{"formula": "chalcopyrite AgInSe2", "sg": "I-42d", "case": "Sn_In", "xc": "r²SCAN+rVV10 with HSE06 band edges", "remark": "further charges may be stable", "E(1+/0) - E_VBM [eV]": 0.92, "E_CBM - E(1+/0) [eV]": 0.01}
{"formula": "O5 Ru1 Sr3", "sg": "Immm", "xc": "DFT-r2SCAN", "magnetic moment [μB per atom]": 0.00}
{"formula": "Ba8 O2 Pt1", "sg": "C2/m", "xc": "r²SCAN+rVV10", "net spin moment μ_S from a spin-orbit calculation [μB per formula unit]": 0.41}
{"formula": "Ag1 Ga5 Y1", "sg": "P4/mmm", "xc": "DFT-r2SCAN", "Y 4d PDOS per atom integrated over occupied states": 2.4, "barycentre of the filled part of the Y 4d band referenced to the Fermi energy [eV]": -3.08, "Ag 4d PDOS per atom integrated over occupied states": 9.6, "barycentre of the filled part of the Ag 4d band referenced to the Fermi energy [eV]": -6.26, "Ga 4s PDOS per atom integrated over occupied states": 1.2, "barycentre of the filled part of the Ga 4s band referenced to the Fermi energy [eV]": -6.32}